DFT results

DFT-HSE06 predicts that KN₃H (P1) has a volume of the conventional unit cell of 708.8 Å³ and a number of formula units Z of 8.
MACE-MPA-0 (machine-learned potential) predicts that Ta4Nb2N3 (C2/m) has a cell volume (18 atoms) of 245.9 Å³.
DFT-PBEsol gives Au₂Al₂SeS₃ (P1) a unit cell volume (8 atoms) of 153.1 Å³.
HSEsol gives Cs16IF15 (Fm-3m) a unit cell volume (128 atoms) of 3258 Å³.
DFT-HSE06 predicts that ZnAl₂GeN₄ (I4̄2m) has a unit cell volume (16 atoms) of 173.6 Å³.
rev-vdW-DF2 predicts that In₃As₂Sb (Imm2) has a cell volume V of 382.3 Å³ and a number of formula units Z of 2.
DFT-PBE predicts that ZrNbN2 (I41/amd) has a cell volume V of 183.0 Å³ and a number of atoms in the cell of 16.
DFT-PBE gives NaCoZr2F11 (C2/m) a cell volume of 440.8 Å³, a number of formula units Z of 2 and a volume per atom of 14.69 Å³.
DFT-r2SCAN gives La3Si2 (P4/mbm) a volume of the unit cell (Z = 2) of 282.8 Å³.
vdW-DF-cx gives SnGeS₂ (Cm) a unit-cell volume of 178.4 Å³ and a number of formula units Z of 2.
r²SCAN+rVV10 predicts that LaZnSbO (P4/nmm) has a unit cell volume (8 atoms) of 168.7 Å³.
vdW-DF-cx gives iron orthogermanate (Fd3̄m) a unit cell volume of 584.6 Å³, a number of formula units Z of 8 and a volume per atom of 10.44 Å³.
SevenNet-l3i5 (machine-learned potential) gives Ca₂ZnGe (Fmmm) a volume of the unit cell of 766.4 Å³, a number of atoms in the cell of 32 and a volume per atom of 23.95 Å³.
TM predicts that Cd2HfSnO6 (R3) has a conventional cell volume (hexagonal axes) of 379.0 Å³ and a number of formula units Z of 3.
r²SCAN+rVV10 gives BeWN₂ (P6₃mc) a unit cell volume (Z = 2) of 70.64 Å³.
r²SCAN0 predicts that Ca₈Pt₇CF₄₈ (R3̄) has a cell volume V (hexagonal axes) of 2721 Å³ and a number of atoms in the cell of 192.
MACE-MPA-0 (machine-learned potential) predicts that Re₃Pd₅ (Cmmm) has a unit cell volume of 241.2 Å³, a number of atoms in the cell of 16 and a volume per atom of 15.07 Å³.
DFT-HSE06 predicts that Ni₄InSn₂Sb (I4/mmm) has a unit cell volume of 281.9 Å³ and a number of formula units Z of 2.
PBE+U predicts that Pb₂TiSnO₆ (Fm3̄m) has a cell volume of 532.6 Å³ and a number of atoms in the cell of 40.
DFT-r2SCAN predicts that Y₂Ge (Cmcm) has a cell volume V (12 atoms) of 319.0 Å³.
r²SCAN+rVV10 predicts that Mg(BC₄N₄)₂·2H₂O (I4̄2d) has a conventional cell volume (100 atoms) of 1370 Å³.
DFT-r2SCAN predicts that Sc₃MgH₆ (P3̄m1) has a volume of the conventional unit cell (20 atoms) of 209.4 Å³ and a volume per atom of 10.47 Å³.
r²SCAN+U gives La₅Cu₅O₁₃ (P4/m) a unit-cell volume of 281.1 Å³, a number of formula units Z of 1 and a volume per atom of 12.22 Å³.
DFT-HSE06 predicts that Pd₃TeSe (R3) has a unit cell volume (hexagonal axes) of 300.0 Å³, a number of atoms in the cell of 15 and a volume per atom of 20.00 Å³.